DFT results

YRuGa (Pnma) by DFT-r2SCAN → Drude plasma frequency 3.16 eV, rms band velocity at the Fermi level 3.17 ×10⁵ m/s, ρ·λ 16.7 ×10⁻¹⁶ Ω m², lowest Drude plasma frequency 2.57 eV, Drude plasma energy (maximum over directions) 3.57 eV, figure of merit ρλ along the optimal transport axis 12.9 ×10⁻¹⁶ Ω m²